{"formula": "AgF6MgNi", "sg": "C2/c", "xc": "r²SCAN+U shifted to the HSE06 gap", "computed E_onset − E_g [eV]": 0.08, "E_onset (direct absorption, α = 10/μm) [eV]": 2.27, "direct contribution to the absorption coefficient at 589 nm [per μm]": 0.60, "limiting efficiency of a 0.5-micrometre-thick solar cell based on the direct absorption spectrum [%]": 19.3}
{"formula": "GeSe4SnSr2", "sg": "P2/m", "xc": "r²SCAN+rVV10 shifted to the HSE06 gap", "computed E_onset − E_g [eV]": 0.47, "E_onset (direct absorption, α = 10/μm) [eV]": 2.78, "direct contribution to the absorption coefficient at 589 nm [per μm]": 1.6, "limiting efficiency of a 0.5-micrometre-thick solar cell based on the direct absorption spectrum [%]": 19.1}
{"formula": "I6In2PuRb", "sg": "R3", "xc": "r²SCAN+rVV10 shifted to the HSE06 gap", "computed E_onset − E_g [eV]": 0.23, "E_onset (direct absorption, α = 10/μm) [eV]": 4.11, "direct contribution to the absorption coefficient at 589 nm [per μm]": 1.2, "limiting efficiency of a 0.5-micrometre-thick solar cell based on the direct absorption spectrum [%]": 15.1}
{"formula": "Na2NiO6Pd2", "sg": "C2/m", "xc": "r²SCAN+U shifted to the HSE06 gap", "computed E_onset − E_g [eV]": 0.07, "E_onset (direct absorption, α = 10/μm) [eV]": 3.42, "direct contribution to the absorption coefficient at 589 nm [per μm]": 0.00, "limiting efficiency of a 0.5-micrometre-thick solar cell based on the direct absorption spectrum [%]": 7.2}
{"formula": "P4SiSr3", "sg": "Pnma", "xc": "r²SCAN shifted to the HSE06 gap", "computed E_onset − E_g [eV]": 0.03, "E_onset (direct absorption, α = 10/μm) [eV]": 2.14, "limiting efficiency of a 0.5-micrometre-thick solar cell based on the direct absorption spectrum [%]": 22.9}
{"formula": "Al2MgTe4", "sg": "I-42m", "xc": "r²SCAN+rVV10 shifted to the HSE06 gap", "computed E_onset − E_g [eV]": 0.16, "E_onset (direct absorption, α = 10/μm) [eV]": 3.43, "direct contribution to the absorption coefficient at 589 nm [per μm]": 0.00, "limiting efficiency of a 0.5-micrometre-thick solar cell based on the direct absorption spectrum [%]": 13.1}
{"formula": "GeS", "sg": "P4/nmm", "xc": "r²SCAN+rVV10 shifted to the HSE06 gap", "computed E_onset − E_g [eV]": 0.02, "E_onset (direct absorption, α = 10/μm) [eV]": 1.56, "direct contribution to the absorption coefficient at 589 nm [per μm]": 60, "limiting efficiency of a 0.5-micrometre-thick solar cell based on the direct absorption spectrum [%]": 32.2}
{"formula": "MgSe4Y2", "sg": "I-42d", "xc": "r²SCAN shifted to the HSE06 gap", "computed E_onset − E_g [eV]": 0.34, "E_onset (direct absorption, α = 10/μm) [eV]": 3.62, "direct contribution to the absorption coefficient at 589 nm [per μm]": 0.00, "limiting efficiency of a 0.5-micrometre-thick solar cell based on the direct absorption spectrum [%]": 5.2}